Simulation summary

* Hf2N2Se (space group P63/mmc), Al on Hf's site, in the growth that favours it most: r2SCAN with HSE06 band edges midgap formation energy 1.99 eV
* AlSiP (space group P3m1, #156), Ge replacing P, position 1c, fractional coordinates 2/3, 1/3, 0.42, growth conditions minimizing the defect's E_f: r2SCAN with HSE06 band edges midgap formation energy 0.71 eV